Simulation summary

We ran r2SCAN+rVV10 on CrHf₃Se₈ in R-3m (remark: metallic, and in good metals electrons carry most of the heat) and found that its Pugh's ratio B/G is 2.39, its compressional wave velocity is 2.80 km s⁻¹, its shear sound velocity is 1.45 km s⁻¹, its vm is 1.62 km s⁻¹, its ΘD is 166 K and its minimal lattice thermal conductivity (k_min) is 0.37 W m⁻¹ K⁻¹.

We ran BEEF-vdW on a slab cut parallel to the (100) plane of BaInP (roughly 8 angstroms thick, using the ordered phase's crystallographic axes) and found that its calculated band-gap energy is 0.00 eV.

We ran HSE06 on a bromine dopant on a selenium site (Br(Se)) in Ga₇Se₁₀ in R32 (Wyckoff 9d, x = 0.59, y = 0, z = 0) (remark: further charges may be stable) and found that its (+/−) charge transition level above the VBM is 1.92 eV and its (+/−) charge transition level below the CBM is 0.64 eV.

We ran r2SCAN shifted to the HSE06 gap on YAg₂ScO₄ in P-3m1 and found that its refractive index at 589 nm (E ⊥ c) is 2.25 and its refractive index n in the crystallographic c direction at λ = 589 nm is 2.14.

When MgRh2Zn in P4/mmm is calculated with r2SCAN, the wavelength at the reflectance minimum is 560 nm and the reflectance at the dip minimum is 47 %.

When TiCo₄Al₃ in I4/mmm is calculated with r2SCAN (remark: metallic, and in good metals electrons carry most of the heat), the Pugh's ratio B/G is 1.43, the compressional wave velocity is 7.29 km s⁻¹, the shear sound velocity is 4.38 km s⁻¹, the vm is 4.85 km s⁻¹, the ΘD is 633 K and the minimal lattice thermal conductivity (k_min) is 1.7 W m⁻¹ K⁻¹.

We ran r2SCAN on Cu₂HgSiSe₄ in I-42m and found that its E above hull is 0.0 meV/atom, its E_coh is 3.23 eV per atom, its calculated density is 6.19 g cm⁻³ and its formation energy with SOC is -0.356 eV per atom. As measured, Cu2HgSiSe4 (wurtz-stannite, Pmn21) has a density of 6.248 g/cm³ (300 K, X-ray).

We ran r2SCAN on KNiIO₆ in P312 (calculated at 600 K) and found that its κ_lat (a axis) is 6.0 W m⁻¹ K⁻¹, its lattice thermal conductivity κl in the b direction is 6.0 W m⁻¹ K⁻¹ and its lattice thermal conductivity κl in the c direction is 0.80 W m⁻¹ K⁻¹.

When Sr₁₀O(PO₄)₆ in P3 is calculated with HSE06, the calculated minimum direct energy gap is 4.26 eV and the calculated band gap with SOC is 4.26 eV.

When PdGeS₃ in Cmc2₁ is calculated with r2SCAN+rVV10, the C44 is 17.8 GPa, the C55 is 24.9 GPa and the C66 is 0.0 GPa.

We ran r2SCAN+rVV10 on Rb₂CdGaSb₂ in Ibam and found that its absolute value of eQV_zz/h at the antimony nucleus is 132 MHz and its Sb NQR frequency ν_NQR (highest line) is 37.9 MHz.

When LiSc4Co2 in R-3m is calculated with HSE06 (remark: doubtful: it relaxed to a cell whose proportions differ from the given one's by over 8%), the calculated band-gap energy is 0.00 eV.

We ran PBEsol on SrIrGe₂ in R-3m ((0001) plane strained biaxially by +1.5%) and found that its lowest optical phonon frequency at Γ (imaginary shown as negative) is 74.58 cm⁻¹.

When Ti₄Mn₃Ga in Pmmm is calculated with r2SCAN, the Curie temperature (Tc) is 1060 K, the T_MFA is 1280 K and the TCW is 1260 K.

We ran r2SCAN on a hafnium dopant on a zirconium site (Hf(Zr)) in ZrPd₆In in P4/mmm (1 in every 4 substituted) and found that its a-axis lattice constant is 4.003 Å, its unit-cell parameter c is 8.001 Å, its average distance from the dopant site to its 12 nearest neighbors is 2.806 Å and its change in cell volume per atom is -0.216 %.

We ran r2SCAN+U on In₂V₂O₇ in Cm and found that its effective mass of electrons at an angle of 34° to the crystallographic c axis is 0.92 mₑ, its b-axis electron effective mass is 2.4 mₑ and its electron eff. mass (34° off the (100) normal) is 6.2 mₑ.

When RbLi(NH₂)₂ in Pnma is calculated with r2SCAN+rVV10, the principal EFG component Vzz at the Rb site is 1.15 ×10²¹ V/m², the asymmetry parameter η of the Rb EFG tensor is 0.78, the absolute value of eQV_zz/h at the rubidium nucleus is 3.72 MHz, the Rb NQR frequency ν_NQR (highest line) is 2.04 MHz, the principal EFG component Vzz at the Li site is -0.086 ×10²¹ V/m² and the asymmetry parameter η of the Li EFG tensor is 0.35.

We ran BEEF-vdW on a hafnium dopant on a tantalum site (Hf(Ta)) (3-fold site) in Ta₃AlC₂ MAX phase (1 in every 24 substituted) (remark: doubtful: it includes the strain energy of another functional's geometry) and found that its substitutional energy is -0.37 eV.

When n-type carriers in BaSrO₂ in P4/mmm is calculated with HSE06 + SOC, the maximum S²σ/τ at 300 K is 10 ×10¹⁰ W/(m K² s), the maximum S²σ/τ at 600 K is 30 ×10¹⁰ W/(m K² s) and the maximum S²σ/τ at 900 K is 54 ×10¹⁰ W/(m K² s).

We ran r2SCAN+rVV10 on Ti (0001)/polar orthorhombic hafnia-structured ZrO₂ (210) and found that its interface distance d_int is 1.27 Å.

We ran r2SCAN+rVV10 on NbW₃Te₆Se₂ in Pmm2 and found that its C11 is 146 GPa, its C12 is 13.2 GPa, its C13 is 30.4 GPa, its C22 is 44.2 GPa, its C23 is 14.5 GPa and its C33 is 143 GPa.

When CuPtNiGa in P4/nmm is calculated with MACE-MPA-0 (machine-learned potential), the GH is 54.14 GPa, the aggregate Young's modulus Y (VRH) is 146.9 GPa, the stiffness matrix element C11 is 234.4 GPa, the stiffness matrix element C12 is 135.1 GPa, the stiffness matrix element C13 is 156.9 GPa and the stiffness matrix element C33 is 183.1 GPa.

We ran r2SCAN+rVV10 with HSE06 band edges on a cadmium monovacancy (V(Cd)) in MgCd₃Te₄ in Amm2 (Wyckoff site 2a, x = 0, y = 0, z = 0.5) (remark: further charges may be stable) and found that its unpaired electron count at charge +2 is 0.00, its unpaired electron count at charge 0 is 0.00, its unpaired electron count at charge -1 is 1 and its unpaired electron count at charge -2 is 0.00.

We ran r2SCAN on Y₆In₃O₂ in I4/mmm and found that its electron-phonon coupling parameter λep is 0.21, its relative contribution of the three lowest phonon branches to λ is 30 %, its Tc is 0.00 K, its anisotropic superconducting transition temperature is 0.00 K, its electronic specific heat coefficient γ including electron-phonon enhancement is 13 mJ/(K² mol of formula units) and its Fermi-level density of states g(EF) summed over spin is 0.41 per eV per atom.